First-principles data

With r²SCAN+U, we obtain for RbSrTiF6 (space group Imma) a mean electron effective mass of 12.00 electron masses. With r2SCAN, we obtain for CoOs3Y2 (space group #166) a volume of 17 Å³ per atom. With r²SCAN+rVV10, we obtain for C12H34Cl2N2O2 (space group #2) a distance to the next valence band of 0.00 eV. With r2SCAN, we obtain for Al4Cu2Fe (space group #166) an elastic constant (C11) of 242 GPa, an elastic constant (C12) of 75.0 GPa, an elastic constant (C13) of 45.0 GPa, an elastic constant (C33) of 270 GPa, an elastic constant (C44) of 76.1 GPa and an elastic constant (C14) of -14.6 GPa. With HSE06, we obtain for Ca2CuO2Cl (space group R-3m) a calculated least direct gap of 4.28 eV and a calculated band gap with spin-orbit coupling of 4.18 eV. Calculations on an Al-on-Ca antisite defect (AlCa) in α-calcium pentafluoroaluminate (space group #15) with r²SCAN with HSE06 band edges (remark: further charges may be stable) yield a transition level above valence band (+1/-1) of 8.05 eV and a transition level below conduction band (+1/-1) of 1.58 eV. Calculations on Ga substituting for Ge in CaScCu2Ge2 (space group P-3m1) (25% Ga) with PBEsol yield a density of states within about 0.4 eV of the Fermi level of 0.377 states/eV per atom. Calculations on Se5SiY5 (space group #12) with r²SCAN+rVV10 yield an elastic constant (C11) of 126 GPa, an elastic constant (C12) of 22.2 GPa, an elastic constant (C13) of 38.3 GPa, an elastic constant (C22) of 180 GPa, an elastic constant (C23) of 22.4 GPa and an elastic constant (C33) of 135 GPa. Calculations on Au4MgPd4 (space group #139) with EAM (force field) yield an elastic constant C44 of 52.32 GPa, a Poisson's ratio (Hill average) of 0.399, a longitudinal speed of sound in a polycrystal of 3.740 km/s, a transverse speed of sound in a polycrystal of 1.532 km/s and an elastic Debye temperature of 203.6 K. Calculations on KP (space group P212121) (at 300 K) with r²SCAN+rVV10 yield a median free path (heat carriers) of 7.5 nm, a median speed (heat carriers) of 1.8 km/s and a median lifetime (heat carriers) of 4.0 ps. Calculations on Ag2MgSSe3Si (space group #8) with r2SCAN yield a mean on site force constant (Ag) of 49 N/m, a mean on site force constant (Mg) of 84 N/m, a mean on site force constant (Si) of 240 N/m, a mean on site force constant (Se) of 130 N/m and a mean on site force constant (S) of 146 N/m. With r²SCAN+rVV10, we obtain for LaSn3 (111)/Bi2GeTe4 (0001) a shortest distance across of 3.31 Å. Calculations on Se4TaW (space group #6) with r²SCAN+rVV10 yield an electron mass (normal to the ab plane) of 0.16 m_e, an electron mass (along a) of 1.5 m_e and an electron mass (along b) of 1.8 m_e. With r²SCAN+rVV10, we obtain for glassy 89.5ZrO2–10.5Y2O3 (mol%) (remark: a learned potential made the glass) a mean Born charge (O) of -2.56 e, a mean Born charge (Y) of 3.96 e and a mean Born charge (Zr) of 5.10 e. With r2SCAN, we obtain for Pd4SbSn3Sr2 (space group #115) a mean Bader charge (Sr) of 1.44 e, a mean Bader charge (Pd) of -0.83 e, a mean Bader charge (Sn) of 0.19 e and a mean Bader charge (Sb) of -0.13 e. Calculations on the (110) facet of Al4CuIr3 (space group #123) (10.5 Å film) with BEEF-vdW (remark: doubtful: it includes the strain energy of another functional's geometry) yield a surface energy of 1.7 J/m².